{"compound": "tetragonal Cu2ZnHfS4", "space_group": "I-42m", "method": "DFT-PBEsol", "volume of the unit cell (16 atoms) [Å³]": 307.2}
{"compound": "monoclinic Ca3CuSn3", "space_group": "C2/m", "method": "DFT (r2SCAN)", "volume of the unit cell (28 atoms) [Å³]": 749.0}
{"compound": "tetragonal MnCoNi6", "space_group": "P4/mmm", "method": "MEAM (force field)", "cell volume V [Å³]": 89.10, "number of formula units Z": 1}
{"compound": "tetragonal Ti6Ni17Ge4Si3", "space_group": "I4mm", "method": "DFT (r2SCAN)", "cell volume [Å³]": 718.2, "number of formula units Z": 2, "volume per atom [Å³]": 11.97}
{"compound": "Sc5GaN6", "space_group": "C2/m", "method": "MACE-MPA-0 (machine-learned potential)", "unit cell volume (Z = 2) [Å³]": 268.1, "volume per atom [Å³]": 11.17}
{"compound": "orthorhombic WIrCo2", "space_group": "Cmcm", "method": "DFT-PBEsol", "unit cell volume [Å³]": 196.4, "number of formula units Z": 4}
{"compound": "orthorhombic Cd3Se2S", "space_group": "Cmc21", "method": "r2SCAN+rVV10", "cell volume [Å³]": 653.5, "number of atoms in the cell": 24}
{"compound": "tetragonal Tl2ZnGeS4", "space_group": "I-42m", "method": "AM05", "unit cell volume (Z = 2) [Å³]": 374.9}
{"compound": "18R-zinc(II) sulfide", "space_group": "R3m", "method": "DFT (r2SCAN)", "unit-cell volume (hexagonal axes, 36 atoms) [Å³]": 704.6}
{"compound": "NbCu", "space_group": "P-6m2", "method": "DFT-PBEsol", "unit cell volume [Å³]": 29.64, "number of formula units Z": 1}
{"compound": "rhombohedral lanthanum aluminum oxide", "space_group": "R-3c", "method": "DFT-PBEsol", "cell volume V (hexagonal axes, Z = 6) [Å³]": 323.9}
{"compound": "Hf2ZrN2", "space_group": "R-3m", "method": "DFT (r2SCAN)", "cell volume V (hexagonal axes, 15 atoms) [Å³]": 211.1, "volume per atom [Å³]": 14.07}
{"compound": "tetragonal Ba2Au3Sn4As", "space_group": "P-4m2", "method": "HISS", "cell volume V [Å³]": 263.9, "number of formula units Z": 1}
{"compound": "Sn5MgSe6", "space_group": "P4mm", "method": "DFT (LDA)", "cell volume [Å³]": 307.5, "number of atoms in the cell": 12}
{"compound": "monoclinic Lu7Y8RuO16(O2)8", "space_group": "Cm", "method": "DFT (r2SCAN)", "cell volume V [Å³]": 1198, "number of formula units Z": 2}
{"compound": "trigonal V2PdAuS4", "space_group": "P312", "method": "PET-MAD-S 1.6 (machine-learned potential)", "volume of the unit cell (24 atoms) [Å³]": 393.9}
{"compound": "tetragonal SrSc2InGe", "space_group": "I4mm", "method": "PET-OMAD-S (machine-learned potential)", "unit-cell volume [Å³]": 258.4, "number of atoms in the cell": 10}
{"compound": "monoclinic Cs2RbInF4", "space_group": "P2/m", "method": "HSE12s", "unit cell volume [Å³]": 197.4, "number of formula units Z": 1}
{"compound": "tetragonal AgNaIn2Te4", "space_group": "I-42m", "method": "DFT-PBEsol", "cell volume V [Å³]": 561.8, "number of atoms in the cell": 16}
{"compound": "orthorhombic CdIr3", "space_group": "Imm2", "method": "DFT-PBEsol", "conventional cell volume (Z = 2) [Å³]": 119.7}
{"compound": "antifluorite dimagnesium germanide", "method": "CHGNet 0.3.0 (machine-learned potential)", "unit-cell volume (12 atoms) [Å³]": 265.1}
{"compound": "monoclinic Ti4Mo3", "space_group": "C2/m", "method": "DFT-PBEsol", "unit cell volume [Å³]": 218.8, "number of atoms in the cell": 14}
{"compound": "monoclinic CaNi3Se4", "space_group": "P2/m", "method": "DFT (r2SCAN)", "unit-cell volume [Å³]": 1489, "number of atoms in the cell": 80}
{"compound": "trigonal CdSiSbCl", "space_group": "P3m1", "method": "DFT (LDA)", "volume of the conventional unit cell [Å³]": 214.2, "number of atoms in the cell": 8, "volume per atom [Å³]": 26.78}
{"compound": "HfSe2S", "space_group": "P21/m", "method": "DFT (r2SCAN)", "cell volume (8 atoms) [Å³]": 185.5}
{"compound": "trigonal Ag2Al7", "space_group": "P-31m", "method": "DFT (r2SCAN)", "volume of the conventional unit cell (Z = 1) [Å³]": 146.2}
{"compound": "trigonal Al3SiCN3", "space_group": "P3m1", "method": "DFT (r2SCAN)", "volume of the conventional unit cell (16 atoms) [Å³]": 166.1}
{"compound": "tetragonal Fe7InN2", "space_group": "P4/mmm", "method": "SOGGA", "conventional cell volume (10 atoms) [Å³]": 105.4, "volume per atom [Å³]": 10.54}
{"compound": "YCuBi2", "space_group": "P4/nmm", "method": "r2SCAN+rVV10", "unit cell volume [Å³]": 194.1, "number of formula units Z": 2}
{"compound": "C6H10Br2N2Pt", "space_group": "P21/c", "method": "optB88-vdW", "volume of the conventional unit cell (Z = 4) [Å³]": 993.7, "volume per atom [Å³]": 11.83}
{"compound": "Ti3Co", "space_group": "P63/mmc", "method": "hybrid DFT (HSE06)", "cell volume (8 atoms) [Å³]": 118.0}
{"compound": "trigonal Zr2Nb3Fe7", "space_group": "P-3m1", "method": "DFT (r2SCAN)", "unit-cell volume (Z = 1) [Å³]": 178.2}